Computed values

DFT-LDA run on Y2TeS [P63/mmc] (remark: without LO-TO splitting) finished: highest optical phonon frequency at Γ = 334 cm^-1
r²SCAN with HSE06 band edges run on GaInZnO4 [R3m, no. 160], vanadium atom occupying a gallium lattice site finished: unpaired electron number in the q = +2 state = 0.00, unpaired electron number in the q = +1 state = 1, unpaired electron number in the q = 0 state = 2